{"formula": "La2Fe2In", "sg": "Immm", "xc": "r2SCAN", "E_hull [meV/atom]": 267, "crystal binding energy relative to isolated atoms [eV per atom]": 3.95, "density of states at the Fermi level [per eV per atom]": 0.77, "unrenormalised electronic heat capacity coefficient [mJ/(mol K²)]": 9.10, "crystal density [g cm⁻³]": 6.91}
{"formula": "SrPt2AlSn", "sg": "P21/m", "xc": "r2SCAN", "E_hull [meV/atom]": 76, "crystal binding energy relative to isolated atoms [eV per atom]": 4.93, "density of states at the Fermi level [per eV per atom]": 0.56, "unrenormalised electronic heat capacity coefficient [mJ/(mol K²)]": 6.65, "crystal density [g cm⁻³]": 9.58, "DFT+SOC formation energy [eV per atom]": -0.902}
{"formula": "BiMn4Se8", "sg": "R-3m", "xc": "r²SCAN+rVV10", "E_hull [meV/atom]": 66, "crystal binding energy relative to isolated atoms [eV per atom]": 3.55, "density of states at the Fermi level [per eV per atom]": 0.30, "unrenormalised electronic heat capacity coefficient [mJ/(mol K²)]": 9.2, "crystal density [g cm⁻³]": 5.61, "DFT+SOC formation energy [eV per atom]": -0.611}
{"formula": "Pd6CuAs", "sg": "I4/mmm", "xc": "r2SCAN", "E_hull [meV/atom]": 57, "crystal binding energy relative to isolated atoms [eV per atom]": 4.10, "density of states at the Fermi level [per eV per atom]": 0.51, "unrenormalised electronic heat capacity coefficient [mJ/(mol K²)]": 9.52, "crystal density [g cm⁻³]": 11.13}
{"formula": "Ca2LaCBi", "sg": "P4/mmm", "xc": "r²SCAN+rVV10", "E_hull [meV/atom]": 30, "crystal binding energy relative to isolated atoms [eV per atom]": 4.43, "density of states at the Fermi level [per eV per atom]": 0.32, "unrenormalised electronic heat capacity coefficient [mJ/(mol K²)]": 3.75, "crystal density [g cm⁻³]": 5.61, "DFT+SOC formation energy [eV per atom]": -0.632}
{"formula": "Ti5FeCo4", "sg": "P4/mmm", "xc": "r2SCAN", "E_hull [meV/atom]": 3, "crystal binding energy relative to isolated atoms [eV per atom]": 5.07, "density of states at the Fermi level [per eV per atom]": 0.54, "unrenormalised electronic heat capacity coefficient [mJ/(mol K²)]": 12.7, "crystal density [g cm⁻³]": 6.62}
{"formula": "BaSrRh2Si2", "sg": "P4mm", "xc": "r²SCAN+rVV10", "E_hull [meV/atom]": 2, "crystal binding energy relative to isolated atoms [eV per atom]": 5.08, "density of states at the Fermi level [per eV per atom]": 0.47, "unrenormalised electronic heat capacity coefficient [mJ/(mol K²)]": 6.60, "crystal density [g cm⁻³]": 5.18}
{"formula": "Zr2AuIn", "sg": "P4/mmm", "xc": "r2SCAN", "E_hull [meV/atom]": 52, "crystal binding energy relative to isolated atoms [eV per atom]": 4.77, "density of states at the Fermi level [per eV per atom]": 0.95, "unrenormalised electronic heat capacity coefficient [mJ/(mol K²)]": 9.00, "crystal density [g cm⁻³]": 10, "DFT+SOC formation energy [eV per atom]": -0.489}
{"formula": "Mg3Ir2CuIn3", "sg": "P-62m", "xc": "r2SCAN", "E_hull [meV/atom]": 76, "crystal binding energy relative to isolated atoms [eV per atom]": 3.64, "density of states at the Fermi level [per eV per atom]": 0.37, "unrenormalised electronic heat capacity coefficient [mJ/(mol K²)]": 7.92, "crystal density [g cm⁻³]": 9.04, "DFT+SOC formation energy [eV per atom]": -0.241}
{"formula": "Fe2AlB2", "sg": "Cmmm", "xc": "r2SCAN", "E_hull [meV/atom]": 0.0, "crystal binding energy relative to isolated atoms [eV per atom]": 5.37, "density of states at the Fermi level [per eV per atom]": 0.13, "unrenormalised electronic heat capacity coefficient [mJ/(mol K²)]": 1.55, "crystal density [g cm⁻³]": 5.88}
{"formula": "Sr3ScRu2O9", "sg": "P-3m1", "xc": "r2SCAN", "E_hull [meV/atom]": 9, "crystal binding energy relative to isolated atoms [eV per atom]": 5.70, "density of states at the Fermi level [per eV per atom]": 0.15, "unrenormalised electronic heat capacity coefficient [mJ/(mol K²)]": 5.4, "crystal density [g cm⁻³]": 5.77}
{"formula": "MgTaPt2", "sg": "Pmm2", "xc": "r2SCAN", "E_hull [meV/atom]": 39, "crystal binding energy relative to isolated atoms [eV per atom]": 6.02, "density of states at the Fermi level [per eV per atom]": 0.55, "unrenormalised electronic heat capacity coefficient [mJ/(mol K²)]": 5.20, "crystal density [g cm⁻³]": 15.36, "DFT+SOC formation energy [eV per atom]": -0.750}